Crystal & Symmetry & Method & Remark & Result \\
\hline
MgHg$_{4}$Se$_{3}$Te$_{2}$ & R3m, #160 & PW91 & - & conventional cell volume (hexagonal axes) 974.6 Å³; number of atoms in the cell 30 \\
lanthanum technetium oxide (La$_{2}$Tc$_{3}$O$_{9}$) & P$\bar{3}$c1, #165 & r²SCANh & - & conventional cell volume (28 atoms) 359.8 Å³; volume per atom 12.85 Å³ \\
intermetallic Rh$_{2}$VGa & Pmmn, #59 & r2SCAN & - & cell volume (8 atoms) 108.4 Å³; volume per atom 13.55 Å³ \\
barium zinc titanium selenide (BaZnTiSe$_{4}$) & P4/nbm, #125 & PBEsol & - & unit cell volume (Z = 2) 396.2 Å³; volume per atom 28.30 Å³ \\
CsFe$_{2}$P$_{5}$O$_{16}$ & Pc, #7 & r²SCAN+U & - & unit cell volume (48 atoms) 681.1 Å³ \\
LiBiOCl2 & P4/nmm & r²SCAN+rVV10 & - & unit cell volume 183.5 Å³; number of formula units Z 2 \\
K$_{5}$AuIBr$_{3}$ & Cm, #8 & r2SCAN & - & unit cell volume 759.8 Å³; number of formula units Z 2 \\
Cd2Sc2AlGaO8 & Pm & MACE-MPA-0 (machine-learned potential) & - & volume of the conventional unit cell 174.2 Å³; number of formula units Z 1 \\
Ag3SbTe3 & R3c & r²SCAN+rVV10 & - & unit cell volume (hexagonal axes) 1195 Å³; number of atoms in the cell 42 \\
BiGaAsSb & R3m & PBEsol & - & cell volume (hexagonal axes) 295.7 Å³; number of atoms in the cell 12; volume per atom 24.64 Å³ \\
LaScO3 & P63/mmc & HSE06 & - & unit cell volume (10 atoms) 149.9 Å³ \\
Eu2HIF2 & P-3m1 & r2SCAN & - & volume of the conventional unit cell 119.8 Å³; number of formula units Z 1; volume per atom 19.96 Å³ \\
Li3Fe4SbO8 & C2/m & PBE+U & - & volume of the conventional unit cell (32 atoms) 332.2 Å³; volume per atom 10.38 Å³ \\
hcp elemental barium & - & PET-MAD-S 1.6 (machine-learned potential) & - & volume of the conventional unit cell 130.6 Å³; number of atoms in the cell 2; volume per atom 65.32 Å³ \\
Sc2Ag3 & I4/mmm & LDA & - & unit-cell volume 177.4 Å³; number of formula units Z 2 \\
Fe3PtCo2 & Cmmm & EAM (force field) & - & volume of the conventional unit cell (12 atoms) 140.2 Å³ \\
Bi$_{4}$O$_{5}$S & C2/c, #15 & r²SCAN+rVV10 & - & unit cell volume (40 atoms) 729.2 Å³ \\
Cu$_{2}$Cr$_{2}$PAs & P4mm, #99 & PBEsol & - & unit cell volume 76.89 Å³; number of atoms in the cell 6; volume per atom 12.81 Å³ \\
L12 titanium trialuminide & Pm$\bar{3}$m, #221 & PBE & - & conventional cell volume 62.93 Å³; number of atoms in the cell 4 \\
Na2H2AsI & Pm & MACE-MPA-0 (machine-learned potential) & doubtful: it relaxed to a cell whose proportions differ from the given one's by over 8% & conventional cell volume (Z = 1) 136.6 Å³; volume per atom 22.77 Å³ \\
Ag$_{18}$TcOI$_{4}$F$_{16}$ & P2/m, #10 & r2SCAN & - & cell volume 696.0 Å³; number of atoms in the cell 40 \\
CaGe2Sn3O6 & Cm & PBEsol & - & volume of the unit cell (24 atoms) 394.4 Å³ \\
GaAl5N6 & Amm2 & PBEsol & - & cell volume 239.9 Å³; number of formula units Z 2 \\
CdZn$_{2}$SSe$_{2}$ & Imm2, #44 & MACE-MPA-0 (machine-learned potential) & - & conventional cell volume 293.6 Å³; number of formula units Z 2; volume per atom 24.46 Å³ \\